Computed values

With r²SCAN, we obtain for BaLiRbF<sub>4</sub> [Cmcm, no. 63] an effective mass of electrons of 0.59 mₑ.
With PBEsol, we obtain for Rb4HFBr2 [#10] a lowest zone-centre optic mode frequency (negative when imaginary) of 38.14 cm⁻¹, an average high-frequency dielectric constant of 2.626 and a direction-averaged n(0) of 1.620.
With r²SCAN, we obtain for Rh<sub>5</sub>Mn [Amm2, no. 38] a maximum sphere-projected spin moment of 3.66 μB.
Calculations on the (210) surface plane of NiVB [Pnma, no. 62] (nonmagnetic calculation) with r²SCAN yield a surface energy per unit area of 3.03 J m⁻².
With r²SCAN, we obtain for La2Ru2B2C [C2/m] a free-carrier plasma frequency of 2.81 eV, a root-mean-square Fermi velocity of 3.39 ×10⁵ m/s, a ρ<sub>0λ</sub> product of 23.0 ×10⁻¹⁶ Ω m², a minimum unscreened plasma frequency of 1.71 eV, a max. plasma freq. of 3.55 eV and a product of resistivity and electron mean free path along the most favourable axis of 15.4 ×10⁻¹⁶ Ω m².
With HSE06, we obtain for Se on Hf's site in amorphous HfO2 (remark: this method missed its lab check; a learned potential made the glass) a 1σ site-to-site variation in the vertical trap level above E<sub>V</sub>, charge state change +2 to +1 of 0.36 eV, a 1σ site-to-site variation in the vertical trap level above E<sub>V</sub>, charge state change +1 to 0 of 0.34 eV and a 1σ site-to-site variation in the vertical trap level above E<sub>V</sub>, charge state change -1 to 0 of 0.41 eV.
Calculations on LaKP<sub>4</sub>O<sub>12</sub> [P2<sub>1</sub>, no. 4] with r²SCAN yield a number of 3p electrons per phosphorus atom in filled states of 1.1, a normalized first moment of the occupied P 3p projected density of states about the VBM of -5.55 eV, a number of 2p electrons per oxygen atom in filled states of 5.0 and a normalized first moment of the occupied O 2p projected density of states about the VBM of -2.71 eV.
With rVV10, we obtain for Ca<sub>2</sub>Ge<sub>4</sub>As<sub>3</sub>P [Pm, no. 6] a volumetric mass density of 4.441 g/cm^3, a mean nearest-neighbour distance of 2.677 Å, an a-axis length of 6.901 Å, a lattice parameter b of 3.989 Å, a unit cell dimension c of 8.812 Å and a ∠(a, c) of the conventional cell of 105.1 deg.
Calculations on Ac<sub>2</sub>CeCs<sub>3</sub>O<sub>6</sub> [C2/m, no. 12] with r2SCAN+U shifted to the HSE06 gap yield a n(0) of 1.89, an optical dielectric constant of 3.57, a RI at 589 nm of 1.92, an optical birefringence (λ → ∞) of 0.034, a Δn at 589 nm of 0.064 and an optical absorption edge at 1 μm⁻¹ (direct transitions only) of 2.79 eV.
With r²SCAN, we obtain for TiLi<sub>2</sub>SiO<sub>5</sub> [P4/nmm, no. 129] an avg. Bader vol. (Li) of 3.1 Å3, an avg. Bader vol. (Ti) of 7.3 Å3, an avg. Bader vol. (Si) of 2.8 Å3 and an avg. Bader vol. (O) of 14.9 Å3.
With r²SCAN, we obtain for Mn<sub>8</sub>Si [Fmm2, no. 42] a single-crystal elastic constant C44 of 94.7 GPa, a single-crystal elastic constant C55 of 98.7 GPa and a single-crystal elastic constant C66 of 99.8 GPa.
With r²SCAN, we obtain for Y<sub>8</sub>AsP<sub>3</sub>Se<sub>4</sub> [R-3m, no. 166] a bulk elastic modulus of 84 GPa.
Calculations on ZnLiPd<sub>2</sub>Pt<sub>4</sub>Mg<sub>8</sub> [P2/m, no. 10] with PET-MAD-S 1.6 (machine-learned potential) yield a cell volume per atom of 15.8 Å³ per atom.
With r2SCAN+SOC, we obtain for p-type carriers in CaSeO<sub>4</sub> [Cmce, no. 64] a maximum S²σ/τ at 300 K of 12 ×10¹⁰ W/(m K² s), a maximum S²σ/τ at 600 K of 18 ×10¹⁰ W/(m K² s) and a maximum S²σ/τ at 900 K of 19 ×10¹⁰ W/(m K² s).
Calculations on LaCaPS [R3m, no. 160] with r2SCAN+rVV10 yield a m<sub>n</sub>* parallel to the (001) plane of 0.39 mₑ and an electron mass parallel to the c-axis of 0.36 mₑ.
With r²SCAN, we obtain for Co<sub>3</sub>ScB<sub>2</sub> [P6/mmm, no. 191] (remark: metallic, and in good metals electrons carry most of the heat) a Pugh ratio (K/G) of 1.57, a longitudinal elastic wave velocity (v<sub>l</sub>) of 7.91 km/s, a speed of sound (transverse waves) of 4.65 km/s, a Debye sound velocity v<sub>D</sub> of 5.15 km/s, a Debye temp. of 709 K and a κ<sub>min</sub> of 2.0 W m⁻¹ K⁻¹.